First-principles data

ScIn2CrO6 in R3; DFT (r2SCAN); cell volume V (hexagonal axes) 348.5 Å³; number of formula units Z 3; volume per atom 11.62 Å³
GaAl4N5 in I4/m; r2SCAN+D4; unit-cell volume 167.9 Å³; number of atoms in the cell 20
NaAgSc2Te4 in P4/mmm; DFT (r2SCAN); volume of the conventional unit cell 213.3 Å³; number of atoms in the cell 8; volume per atom 26.66 Å³
YRhOsS5 in P6_3mc; r2SCAN+rVV10; volume of the conventional unit cell (Z = 2) 309.4 Å³; volume per atom 19.34 Å³
LiZn2GeO4 in I-42m; DFT (r2SCAN); cell volume (Z = 2) 189.8 Å³
Ni2AgCuAl4 in Pmm2; DFT (r2SCAN); cell volume V 107.2 Å³; number of formula units Z 1; volume per atom 13.40 Å³
chalcopyrite MgGeAs2; DFT (LDA); conventional cell volume 390.2 Å³; number of atoms in the cell 16; volume per atom 24.39 Å³
Li11V2O4F9 in R-3m; r2SCAN+U; cell volume (hexagonal axes) 649.7 Å³; number of formula units Z 3